{"compound": "CaSr11", "space_group": "P4/mmm", "method": "DFT (r2SCAN)", "total magnetic moment per formula unit [μB]": 2.18}
{"compound": "YbHO", "space_group": "F-43m", "method": "r2SCAN+rVV10", "total magnetic moment per formula unit [μB]": 0.00}